tetragonal Al4Ru2TaTi (P4mm) by r2SCAN -> conventional cell volume 124.9 Å³, number of atoms in the cell 8, volume per atom 15.61 Å³
A15 trichromium silicide by PBEsol -> conventional cell volume 89.02 Å³, number of atoms in the cell 8
orthorhombic dicalcium germanate (Ca2GeO4) (Pnma) by r2SCAN -> volume of the unit cell 404.6 Å³, number of atoms in the cell 28, volume per atom 14.45 Å³
hexagonal Al4C4Si (P63mc) by r2SCAN -> conventional cell volume 201.6 Å³, number of formula units Z 2, volume per atom 11.20 Å³
orthorhombic C4MnY2 (Ibam) by PBE -> cell volume (28 atoms) 366.2 Å³, volume per atom 13.08 Å³
Sn5SeS4 (C2/m) by r2SCAN+rVV10 -> cell volume V (20 atoms) 493.4 Å³
1T-moly disulfide by rev-vdW-DF2 -> unit cell volume 52.83 Å³, number of formula units Z 1
orthorhombic C4Ta3Zr (Pmmm) by HSE06 -> cell volume V 91.23 Å³, number of formula units Z 1
monoclinic Bi2In5PSb2 (C2/m) by HSE06 -> volume of the unit cell 576.3 Å³, number of formula units Z 2, volume per atom 28.81 Å³
monoclinic BiLiO6Zr2 (C2/m) by LDA -> unit cell volume 537.7 Å³, number of atoms in the cell 40
monoclinic Al3Fe3Mn2 (C2/m) by r2SCAN -> cell volume V (Z = 2) 204.0 Å³
tetragonal Fe4HfTi5 (P4/mmm) by r2SCAN -> volume of the conventional unit cell 139.9 Å³, number of formula units Z 1, volume per atom 13.99 Å³
orthorhombic BaGeZn (Cmcm) by PBEsol -> volume of the conventional unit cell 319.6 Å³, number of formula units Z 4
ZnAl2S4 (P-3m1) by r2SCAN+D3(BJ) -> cell volume V 278.1 Å³, number of atoms in the cell 14
rhombohedral MgSn (R-3m) by LDA -> cell volume (hexagonal axes) 136.5 Å³, number of formula units Z 3
LiTiCoSn (F-43m) by PBEsol -> volume of the unit cell (16 atoms) 219.1 Å³